DFT results

| Formula | Symmetry | Theory | Net magnetic moment [μB per formula unit] |
|---|---|---|---|
| orthorhombic Mo2SrO7 | Pccm, no. 49 | r²SCAN | 0.00 |
| La6BO6N3 | Cmcm | r²SCAN | 0.00 |
| BaCu2P4 | Fddd | r²SCAN | 0.00 |
| tetragonal Be3Ni4Mn | P4/mmm, no. 123 | r²SCAN | 0.00 |